First-principles data

We ran GGA-PBEsol on Pt₃FeV₂Ti₆N₃ in C2/m, #12 (remark: doubtful: it relaxed to a cell whose proportions differ from the given one's by over 8%) and found that its unit cell volume is 378.2 Å³ and its number of formula units Z is 2.
We ran r²SCAN on Co₄Mn₃Ge in I4/mmm, #139 and found that its unit cell volume is 183.7 Å³, its number of formula units Z is 2 and its volume per atom is 11.48 Å³.
We ran optB86b-vdW on full-Heusler AlFe₂Ta and found that its unit cell volume (Z = 4) is 203.0 Å³.
We ran r²SCAN+rVV10 on HfGeSe₃ in Pnma, #62 and found that its unit cell volume (Z = 4) is 519.8 Å³.
When wurtzite gallium arsenide in P6₃mc, #186 is calculated with GGA-PBEsol, the unit cell volume (4 atoms) is 92.05 Å³.
We ran HSE on orthorhombic platinum silicide and found that its unit cell volume (8 atoms) is 119.4 Å³.
We ran GGA-PBEsol on SnPbSTe in P2₁/m, #11 and found that its unit cell volume (Z = 2) is 225.7 Å³.
When Zn₁₅Tm₂Li₂ in R3̄m, #166 is calculated with r²SCAN, the unit cell volume (hexagonal axes) is 872.7 Å³ and the number of atoms in the cell is 57.
We ran r²SCAN on U2Mo2C3 in C2/m and found that its unit cell volume is 201.5 Å³ and its number of formula units Z is 2.
We ran PET-MAD-S 1.6 (machine-learned potential) on Au₂ScSi in Cmcm, #63 and found that its unit cell volume (16 atoms) is 280.4 Å³.
We ran r²SCAN on CaBe2Ge2-type Ni₂NdAs₂ and found that its unit cell volume is 165.0 Å³, its number of atoms in the cell is 10 and its volume per atom is 16.50 Å³.
We ran r²SCAN+SOC on InB4P3As2 in I-4m2 and found that its unit cell volume (Z = 2) is 312.1 Å³.
When defect pyrochlore silver antimonate is calculated with r²SCAN, the unit cell volume (Z = 16) is 1088 Å³ and the volume per atom is 13.60 Å³.
We ran r²SCAN on In₂Ca₃P₄ in C2/c, #15 and found that its unit cell volume is 903.6 Å³ and its number of atoms in the cell is 36.
We ran MACE-MPA-0+D3(BJ) (machine-learned potential) on arsenopyrite-type iridium pernitride (remark: doubtful) and found that its unit cell volume is 109.8 Å³, its number of formula units Z is 4 and its volume per atom is 9.147 Å³.
When Sr₄N₂BrI in R3̄m, #166 is calculated with r²SCAN+SOC, the unit cell volume (hexagonal axes) is 618.8 Å³ and the number of formula units Z is 3.
When Ir₃Rh₂OsRu₂ in Cmmm, #65 is calculated with GGA-PBE, the unit cell volume (Z = 2) is 226.4 Å³ and the volume per atom is 14.15 Å³.
When CuKTe in P6₃/mmc, #194 is calculated with GGA-PBE, the unit cell volume (Z = 2) is 178.0 Å³.
When Sn₂LaLi in Cmcm, #63 is calculated with r²SCAN, the unit cell volume is 405.8 Å³ and the number of formula units Z is 4.
When La2SbO2 in Ibam is calculated with GGA-PBE, the unit cell volume (Z = 8) is 952.0 Å³.
We ran r²SCAN+rVV10 on ScGe₂SbSe₄S in Cm, #8 and found that its unit cell volume is 441.7 Å³, its number of formula units Z is 2 and its volume per atom is 24.54 Å³.
When SnCd₆Se₄S₄ in P4̄2m, #111 is calculated with r²SCAN+rVV10, the unit cell volume (Z = 1) is 400.9 Å³.
When ZnCd₂Te₃ in Imm2, #44 is calculated with r²SCAN+rVV10, the unit cell volume is 387.5 Å³, the number of atoms in the cell is 12 and the volume per atom is 32.29 Å³.
When Cu₅Sc in P6/mmm, #191 is calculated with r²SCAN, the unit cell volume is 82.02 Å³ and the number of atoms in the cell is 6.